First-principles data

Crystal	Symmetry	System	Theory	Surface ionization energy [eV]
Ba2MgSeO6	Fm-3m	(111) surface, ending in half a plane of Mg over Ba, from the bulk band edges	HSE06	4.7